Formula	Symmetry	Theory	Result
ZnHf6Sb2	P-62m	r2SCAN meta-GGA	interband contribution to ε_2 at 0.5 eV 30; interband contribution to ε_2 at 0.75 eV 27; interband contribution to ε_2 at 1 eV 30; interband contribution to ε_2 at 1.25 eV 26; interband contribution to ε_2 at 1.5 eV 24; interband contribution to ε_2 at 2 eV 21
ZnPd4Sr2As3	P-4m2	r2SCAN meta-GGA	interband contribution to ε_2 at 3 eV 5.6; interband contribution to ε_2 at 5 eV 5.8
La3Rh2Zn2Si4	Immm	r2SCAN meta-GGA	interband contribution to ε_2 at 3 eV 13; interband contribution to ε_2 at 5 eV 8.8
AuY2Ge	Amm2	r2SCAN meta-GGA	interband contribution to ε_2 at 0.5 eV 27; interband contribution to ε_2 at 0.75 eV 22; interband contribution to ε_2 at 1 eV 19; interband contribution to ε_2 at 1.25 eV 16; interband contribution to ε_2 at 1.5 eV 20; interband contribution to ε_2 at 2 eV 20
Au2V5Ti	P-4m2	r2SCAN meta-GGA	interband contribution to ε_2 at 3 eV 16; interband contribution to ε_2 at 5 eV 7.2
Au3AgBa3	Imm2	r2SCAN meta-GGA	interband contribution to ε_2 at 3 eV 5.1; interband contribution to ε_2 at 5 eV 4.6
CuZrMg	I4mm	r2SCAN meta-GGA	interband contribution to ε_2 at 0.5 eV 40; interband contribution to ε_2 at 0.75 eV 30; interband contribution to ε_2 at 1 eV 26; interband contribution to ε_2 at 1.25 eV 18; interband contribution to ε_2 at 1.5 eV 15; interband contribution to ε_2 at 2 eV 13
Zn2Ag5Cu	Amm2	r2SCAN meta-GGA	interband contribution to ε_2 at 3 eV 4.1; interband contribution to ε_2 at 5 eV 4.0
Ni4La2LiSi3	P-4m2	r2SCAN meta-GGA	interband contribution to ε_2 at 3 eV 10; interband contribution to ε_2 at 5 eV 9.4
Pd4Sb	I4/m	r2SCAN meta-GGA	interband contribution to ε_2 at 3 eV 9.3; interband contribution to ε_2 at 5 eV 6.1
PdPtZn2	P4/mmm	r2SCAN meta-GGA	interband contribution to ε_2 at 3 eV 9.7; interband contribution to ε_2 at 5 eV 6.2
GaZrAu2	Fm-3m	r2SCAN meta-GGA	interband contribution to ε_2 at 0.5 eV 12; interband contribution to ε_2 at 0.75 eV 12; interband contribution to ε_2 at 1 eV 22; interband contribution to ε_2 at 1.25 eV 46; interband contribution to ε_2 at 1.5 eV 48; interband contribution to ε_2 at 2 eV 20
TiAgS2	R-3m	r2SCAN meta-GGA	interband contribution to ε_2 at 3 eV 4.3; interband contribution to ε_2 at 5 eV 8.3
ZrNiIr	P63/mmc	r2SCAN meta-GGA	interband contribution to ε_2 at 0.5 eV 44; interband contribution to ε_2 at 0.75 eV 28; interband contribution to ε_2 at 1 eV 18; interband contribution to ε_2 at 1.25 eV 19; interband contribution to ε_2 at 1.5 eV 26; interband contribution to ε_2 at 2 eV 24
Y5SbSe4	Immm	r2SCAN+rVV10	interband contribution to ε_2 at 3 eV 4.1; interband contribution to ε_2 at 5 eV 6.8
ZnIrNi	C2/m	r2SCAN meta-GGA	interband contribution to ε_2 at 0.5 eV 74; interband contribution to ε_2 at 0.75 eV 73; interband contribution to ε_2 at 1 eV 60; interband contribution to ε_2 at 1.25 eV 46; interband contribution to ε_2 at 1.5 eV 36; interband contribution to ε_2 at 2 eV 24